Compound  Space group  Functional  Result
GeSbAsSe5  Pnn2  r2SCAN+rVV10  unit-cell volume 870.7 Å³; number of atoms in the cell 32
Bi2Se2S  Pnma  r2SCAN+rVV10  unit-cell volume (Z = 4) 542.0 Å³
3R-molybdenum(IV) selenide  -  vdW-DF2  unit-cell volume (hexagonal axes, 9 atoms) 214.5 Å³
VSiGe  P3112  r2SCAN  unit-cell volume (Z = 3) 121.0 Å³
stannite Cu2HgGeTe4  I-42m  LDA  unit-cell volume (Z = 2) 442.4 Å³
LaGaN2 (lanthanum gallium nitride)  I-42d  r2SCAN  unit-cell volume 232.2 Å³; number of formula units Z 4; volume per atom 14.51 Å³
Pt5AlSb (platinum aluminum antimonide)  P4/mmm  r2SCAN  unit-cell volume (7 atoms) 116.8 Å³; volume per atom 16.68 Å³
LaTaSi (lanthanum tantalum silicide)  P4/nmm  r2SCAN  unit-cell volume (Z = 2) 139.6 Å³